Calculated properties

Calculations on Al1 N2 Y1 (P4/mmm) with DFT-PBEsol yield a unit cell volume of 47.76 Å³ and a number of formula units Z of 1. Calculations on Bi5 K3 Ni4 Sc4 Se2 Y2 (R3m) with r2SCAN+rVV10 yield a unit cell volume (hexagonal axes) of 1657 Å³ and a number of formula units Z of 3. With GFN1-xTB (tight binding), we obtain for Ge7 Si1 (R3) a cell volume (hexagonal axes) of 533.3 Å³ and a number of atoms in the cell of 24. Calculations on Ba2 La1 O6 P1 (Fm-3m) with DFT-r2SCAN yield a cell volume (Z = 4) of 560.7 Å³ and a volume per atom of 14.02 Å³. Calculations on Eu2PI (R-3m) with r2SCAN+rVV10 yield a unit cell volume (hexagonal axes) of 372.0 Å³, a number of formula units Z of 3 and a volume per atom of 31.00 Å³. With DFT-r2SCAN, we obtain for Ag5 Al1 Zn4 (P4/mmm) a conventional cell volume (10 atoms) of 156.0 Å³. Calculations on K2NaMnF6 (I4/m) with r2SCAN+U yield a unit-cell volume (Z = 2) of 284.0 Å³. Calculations on Ge1 H4 (R-3m) with r2SCAN+rVV10 yield a conventional cell volume (hexagonal axes) of 272.1 Å³ and a number of formula units Z of 6. Calculations on Ba1 Ga1 Mg1 Sn2 (I-4m2) with PET-MAD-S 1.6 (machine-learned potential) yield a unit cell volume of 285.7 Å³, a number of formula units Z of 2 and a volume per atom of 28.57 Å³. With r2SCAN+D4, we obtain for As2O3 (P21) a volume of the conventional unit cell of 322.0 Å³ and a number of atoms in the cell of 20. With r2SCAN+U, we obtain for Co2 Cu3 Ga1 O6 (P6_3/mcm) a cell volume V (Z = 2) of 244.8 Å³. Calculations on Mg2Sb3As (C2) with DFT (LDA) yield a volume of the conventional unit cell of 336.2 Å³ and a number of formula units Z of 2.